Be$_{8}$Os$_{3}$Ta (P3m1) by DFT (r2SCAN) → V$_{zz}$(Ta) -6.58 ×10²¹ V/m², asymmetry parameter of the electric field gradient at Ta 0.00, magnitude of the Ta quadrupole coupling constant 504 MHz, frequency of the uppermost Ta NQR line 108 MHz
Ag3In2SbSe6 (P-3m1) by DFT (r2SCAN) → V$_{zz}$(In) 0.17 ×10²¹ V/m², asymmetry parameter of the electric field gradient at In 0.00, magnitude of the In quadrupole coupling constant 3.12 MHz, frequency of the uppermost In NQR line 0.520 MHz, V$_{zz}$(Sb) 3.30 ×10²¹ V/m², asymmetry parameter of the electric field gradient at Sb 0.00